First-principles data

| Compound | Symmetry | Method | Volume of the unit cell [Å³] | Number of formula units Z |
|---|---|---|---|---|
| CuZn2Mn3O8 | C2/m | r2SCAN | 292.3 | 2 |